Simulation summary

According to r2SCAN meta-GGA, Ag2PdRuF8 [P-1] (remark: without LO-TO splitting) has a top zone-centre optical mode of 572 cm⁻¹.